Computed values

* VRuB (P-62m): DFT-r2SCAN plasma frequency 2.61 eV, root-mean-square Fermi velocity 2.50 ×10⁵ m/s, product of resistivity and mean free path 19.7 ×10⁻¹⁶ Ω m², ħω_p,min 2.04 eV, largest principal plasma frequency 3.47 eV, resistivity–mean free path product along the best axis 12.7 ×10⁻¹⁶ Ω m²
* KScH2As2O8 (C2/c, #15), free holes: HSE06 + SOC (remark: The holes are so heavy that they may hop rather than move in bands, which the calculation assumes) 900 K Seebeck coefficient when doped to 1e+18 carriers per cubic centimeter 880 μV K⁻¹, 900 K Seebeck coefficient when doped to 1e+19 carriers per cubic centimeter 681 μV K⁻¹, 900 K Seebeck coefficient when doped to 1e+20 carriers per cubic centimeter 483 μV K⁻¹, 900 K Seebeck coefficient when doped to 1e+21 carriers per cubic centimeter 285 μV K⁻¹
* magnesium zinc telluride (Mg2ZnTe3) (Cc, #9), missing Zn atom (VZn), in the growth that favours it most: r²SCAN+rVV10 with HSE06 band edges E_form at the VBM (q = +3) 1.81 eV, E_form at the VBM (q = -1) 2.66 eV, E_form at the VBM (q = -2) 3.97 eV
* lanthanum cobalt ruthenium boride (LaCoRuB2) (I-4m2, #119): DFT-r2SCAN ε2 at 0.5 eV excluding the intraband (Drude) term 52, ε2 at 0.75 eV excluding the intraband (Drude) term 26, ε2 at 1 eV excluding the intraband (Drude) term 19, ε2 at 1.25 eV excluding the intraband (Drude) term 15, ε2 at 1.5 eV excluding the intraband (Drude) term 15, ε2 at 2 eV excluding the intraband (Drude) term 17
* hafnium niobium carbide (Hf5NbC5) (C2/m, #12): DFT-r2SCAN abs. cross section per particle volume (small sphere in water, 400–700 nm) 15 μm²/μm³, abs. cross section per particle volume (small sphere in water, 700–1350 nm) 6.5 μm²/μm³
* intermetallic Hf2TiPt (P4/mmm, #123): DFT-r2SCAN EFG asymmetry (Hf) 0.00, titanium electric field gradient (Vzz) 4.41 ×10²¹ V/m², EFG asymmetry (Ti) 0.00
* intermetallic Pd3AuZn (C2/c, #15): DFT-HSE06 DOS near EF (about ±0.2 eV) 0.237 states/eV per atom
* cubic GaP (110) on chalcopyrite CaGeN2 (110), lattice match 2: r²SCAN+rVV10 work of separation 1.19 J/m2, shortest interatomic distance across the interface 1.90 angstrom, interface dipole Δ 1.52 eV
* lanthanum platinum germanide (LaPt2Ge2) (I4/mmm, #139), on the lattice of UPt2Ge2: PBEsol+SOC DOS near EF (about ±0.4 eV) 0.644 states/eV per atom
* Sr3TeO6 (P21/c, #14): DFT-r2SCAN Bader partial charge averaged over Sr sites 1.62 e, Bader partial charge averaged over Te sites 3.41 e, Bader partial charge averaged over O sites -1.38 e
* BaLa2Se4 (I-42d): r²SCAN+rVV10 vibrational free energy at 50 K 21 meV atom⁻¹, vibrational free energy at 100 K 15 meV atom⁻¹, vibrational free energy at 200 K -11 meV atom⁻¹, vibrational free energy at 298 K -48 meV atom⁻¹, vibrational free energy at 600 K -207 meV atom⁻¹, vibrational free energy at 1000 K -478 meV atom⁻¹
* ordered Ga0.5Al0.5As0.5P0.5 (R3m, #160): r²SCAN + SOC undoped Seebeck coefficient α at 900 K (scattering rate ∝ DOS) -320 μV K⁻¹
* grumiplucite (Bi2HgS4) (C2/m): r²SCAN+rVV10 single-axis rms displacement u_rms (Bi, 0 K) 0.037 angstrom, single-axis rms displacement u_rms (Hg, 0 K) 0.042 angstrom, single-axis rms displacement u_rms (S, 0 K) 0.054 angstrom
* intermetallic CaMg (Pm-3m, #221): DFT-HSE06 K0 25 GPa
* Ta5Nb4In2 (C2/m): DFT-r2SCAN plasma frequency 3.52 eV, root-mean-square Fermi velocity 3.03 ×10⁵ m/s, product of resistivity and mean free path 13.2 ×10⁻¹⁶ Ω m², ħω_p,min 2.25 eV, largest principal plasma frequency 4.94 eV, resistivity–mean free path product along the best axis 7.04 ×10⁻¹⁶ Ω m²
* intermetallic MnNi4Ga3 (R-3m, #166): DFT-PBEsol lowest optical phonon frequency at Γ (imaginary shown as negative) 81.63 cm^-1